First-principles data

With r²SCAN + SOC, we obtain for CrPdLi4O6 (C2, no. 5) a μ₀M_spin of 0.22 T.
With r²SCAN + SOC, we obtain for Cr3Zn2O8 (P-1, no. 2) a μ₀M_spin of 0.51 T.
Calculations on CoLu2B6 (Pbam, no. 55) with r²SCAN + SOC yield a μ₀M_spin of 0.17 T.
Calculations on C32H26Mn2N4O10 (P-1, no. 2) with r²SCAN + SOC yield a μ₀M_spin of 0.17 T.